Calculated properties

formula; space group; functional; result
Ge7Se; C2/m; HSE; unit cell volume (Z = 4) 756.2 Å³
orthorhombic Cu₂SnO₃; Imm2; r²SCAN; "unit cell volume 155.5 Å³; number of atoms in the cell 12"
cubic AuZnAs; P4̄3m; r²SCAN; "unit cell volume 232.5 Å³; number of atoms in the cell 12; volume per atom 19.37 Å³"
ZrIBr; Pnma; rev-vdW-DF2; unit cell volume (Z = 4) 344.0 Å³